First-principles data

[r²SCAN] NaLa2Ni2N3 (I4/mmm): unit cell volume = 261.3 Å³, number of atoms in the cell = 16
[PBEsol+D3] CaMg2NBi (P4/mmm): unit cell volume (5 atoms) = 93.70 Å³
[r²SCAN] NaLi2AcP2 (P-3m1): unit cell volume = 121.9 Å³, number of formula units Z = 1
[rev-vdW-DF2] L12 trinickel aluminide: unit cell volume = 44.56 Å³, number of atoms in the cell = 4
[PET-MAD-S 1.6+D3(BJ) (machine-learned potential)] lithium thiogallate (LiGaS2) (I-42d): unit cell volume = 313.3 Å³, number of atoms in the cell = 16
[r²SCAN] BaV3O8 (P21/m): unit cell volume (Z = 2) = 322.8 Å³, volume per atom = 13.45 Å³
[PET-OMat-S (machine-learned potential)] ScNiCu (Cmcm): unit cell volume = 177.0 Å³, number of formula units Z = 4
[MACE-MPA-0 (machine-learned potential)] Ta4W (R-3m): unit cell volume (hexagonal axes, Z = 3) = 266.0 Å³
[r²SCAN] Ta2WOs (Fm-3m): unit cell volume = 261.0 Å³, number of formula units Z = 4
[r²SCAN] B3AlSb3As (Pmm2): unit cell volume = 155.8 Å³, number of atoms in the cell = 8
[PBE+D3] cubic chromium nitride: unit cell volume (8 atoms) = 68.32 Å³
[r2SCAN+rVV10] MgAlSe2Br (P3m1): unit cell volume = 123.1 Å³, number of atoms in the cell = 5
[LDA] gamma-indium monoselenide (R3m): unit cell volume (hexagonal axes, Z = 6) = 330.6 Å³, volume per atom = 27.55 Å³
[PBEsol] Mn2NiIn3 (P4/mmm): unit cell volume (Z = 1) = 96.20 Å³
[PET-OMat-S (machine-learned potential)] NaCu2AsTe4 (I-42m): unit cell volume (Z = 2) = 487.3 Å³
[MS2] Y2AsBi (P4/mmm): unit cell volume = 110.7 Å³, number of atoms in the cell = 4